First-principles data

At the PET-MAD, harmonic, on a structure that the potential relaxed and DFT didn't level, AcIO in P4/nmm, #129 shows an upper edge divided by lower edge of the lowest-frequency gap in the phonon spectrum computed with a machine-learning force field (1 without a gap) of 1.7, a zero-point energy from a machine-learned potential of 31.3 meV atom⁻¹ and a vibrational entropy at 298 K from a machine-learning potential of 114.6 J/(mol K).
According to a learned potential, harmonic, on a structure that the potential relaxed and DFT didn't, CoIrSb2 in P-3m1 (element: Sb) has an upper edge divided by lower edge of the lowest-frequency gap in the phonon spectrum computed with a machine-learning force field (1 without a gap) of 1.19, a zero-point energy from a machine-learned potential of 27.5 meV atom⁻¹, a vibrational entropy at 298 K from a machine-learning potential of 144.4 J/(mol K), an average vibrational frequency of Sb from a machine-learning potential of 145 cm^-1 and a single-axis rms vibrational amplitude of antimony at 298 K with a machine learning interatomic potential of 0.071 Å.